DFT results

At the r²SCAN level, hexagonal Re2Zn (space group P63/mmc) shows a theoretical electronic band gap of 0.0 eV.

Measurements on Ti2AlC (P63/mmc) find a band gap of 0 eV (MAX phase, a metal, no gap). At the GGA-PBE level, 211 MAX phase Ti2AlC shows a theoretical electronic band gap of 0.0 eV.

At the HSE06@PBE level, tetragonal CsBr2F (space group P4/mmm) (biaxially strained by +2% in the (001) plane) shows a theoretical electronic band gap of 3.1 eV.

At the r²SCAN level, tetragonal YTe2 (space group P4/nmm) shows a theoretical electronic band gap of 0.0 eV.

At the HSE level, Hf3Rh3BiSb2 (space group P3m1) shows a theoretical electronic band gap of 1.4 eV.

At the HSE level, orthorhombic SrCu2GeSe4 (space group Ama2) shows a theoretical electronic band gap of 1.8 eV.

At the HSE level, BiHgO2Br (space group P21/m) shows a theoretical electronic band gap of 2.7 eV.

According to AM05, monoclinic B2NAs (space group Pm) (shear strain of +4.5% between the [001] and [010] directions) has a theoretical electronic band gap of 0.0 eV.